First-principles data

HSE06 hybrid DFT predicts that BaCaOS [P63mc, hexagonal] has an average electron effective mass of 0.36 m_0.
r2SCAN+rVV10 gives La3BiS6 [Cmc21, orthorhombic] an average electron effective mass of 1.10 m_0.
r2SCAN meta-GGA predicts that Rb2NaInO3 [Cmme] has an average electron effective mass of 0.36 m_0.
r2SCAN+rVV10 gives NaCeBr4 [C2/m, monoclinic] an average electron effective mass of 25.00 m_0.
r2SCAN+rVV10 predicts that C16H28N10O10Zn [P-1, triclinic] has an average electron effective mass of 18.00 m_0.
r2SCAN meta-GGA predicts that Rb3MgH5 [I4/mcm, tetragonal] has an average electron effective mass of 0.81 m_0.
r2SCAN meta-GGA predicts that Li3FeH7 [Cm] has an average electron effective mass of 1.50 m_0.
r2SCAN+rVV10 predicts that RbHCl2 [R-3m, rhombohedral] has an average electron effective mass of 0.53 m_0.
r2SCAN+U predicts that SrNi2F6 [P-31m] has an average electron effective mass of 9.90 m_0.
HSE06 hybrid DFT predicts that Na2Li3InO4 [C2, monoclinic] has an average electron effective mass of 0.47 m_0.
r2SCAN meta-GGA gives Cu2CdSiS2Se2 [Fmm2, orthorhombic] an average electron effective mass of 0.17 m_0.
HSE06+D3 gives C3H9ISn [P21/m, monoclinic] an average electron effective mass of 0.89 m_0.
r2SCAN meta-GGA predicts that K2Sc2As2O [I4/mmm, tetragonal] has an average electron effective mass of 0.31 m_0.
r2SCAN meta-GGA gives strontium peroxide [I4/mmm, tetragonal] (at a pressure of 12 GPa) an average electron effective mass of 0.56 m_0.
r2SCAN+rVV10 predicts that Cs4PbCl6 [R-3c] has an average electron effective mass of 1.10 m_0.
HSE06 hybrid DFT predicts that Zn2SiSeS3 [P1, triclinic] has an average electron effective mass of 0.24 m_0.